First-principles data

Q: What does r2SCAN give for Ti5MoC6 (C2/m)?
A: The volume is 10.1 Å³ per atom.

Q: What does HSE06 with spin–orbit coupling give for Cd5SeS4 (R3m)?
A: The undoped Seebeck coefficient (900 K) is -667 μV/K.

Task: estimate the r2SCAN+U result for Rb3NpF8 (I4/mmm).
Answer: other spins edge below the valence band top 1.03 eV and other spins edge above the conduction band bottom 1.32 eV

Task: estimate the r2SCAN+rVV10 result for Pb2CeCl8 (C2/m).
Answer: distance to the next valence band 0.13 eV